Calculations on V₂YGdO₈ (I4̄m2, tetragonal) with DFT (r2SCAN) yield a u_rms,∥c(O, 298 K) of 0.087 Å and a root-mean-square displacement of oxygen perpendicular to the c axis at 298 K of 0.101 Å.